SevenNet-l3i5 (machine-learned potential) gives SnNbO₄ (R3̄m) a volume of the conventional unit cell (hexagonal axes, 18 atoms) of 206.2 Å³.

r2SCAN+rVV10+SOC predicts that Pt₂PdK₂Te₄ (Fmmm) has a volume of the conventional unit cell (Z = 4) of 1079 Å³.

r2SCAN+D3(BJ) gives PAsO4 (Pnma) a volume of the conventional unit cell of 297.3 Å³, a number of formula units Z of 4 and a volume per atom of 12.39 Å³.

hybrid DFT (HSE06) gives SnPbS₂ (R3̄m) a volume of the conventional unit cell (hexagonal axes) of 613.9 Å³ and a number of formula units Z of 6.

MACE-MPA-0 (machine-learned potential) predicts that orthorhombic ZnSiN2 (Pna21) has a volume of the conventional unit cell of 170.1 Å³ and a number of atoms in the cell of 16.

rev-vdW-DF2 gives zincblende magnesium telluride a volume of the conventional unit cell of 270.7 Å³, a number of formula units Z of 4 and a volume per atom of 33.83 Å³.

MS2 gives ZrRuSi2 (R-3m) a volume of the conventional unit cell (hexagonal axes, 12 atoms) of 187.4 Å³ and a volume per atom of 15.62 Å³.

DFT (r2SCAN) predicts that ZrInS₂ (R3̄m) has a volume of the conventional unit cell (hexagonal axes, 12 atoms) of 287.9 Å³ and a volume per atom of 23.99 Å³.

DFT (PBEsol) predicts that Nb₃SnPb₂O₉ (P4/mmm) has a volume of the conventional unit cell (Z = 1) of 196.9 Å³.

r2SCAN+rVV10 predicts that TlBiGe3Te5 (R3m) has a volume of the conventional unit cell (hexagonal axes) of 891.3 Å³ and a number of formula units Z of 3.

AM05 gives EuK₂GeSe₅ (P2₁/c) a volume of the conventional unit cell of 1035 Å³ and a number of formula units Z of 4.

HSE06+D3(BJ) predicts that Sn₃SiS₄Te₄ (P1) has a volume of the conventional unit cell of 355.3 Å³, a number of formula units Z of 1 and a volume per atom of 29.61 Å³.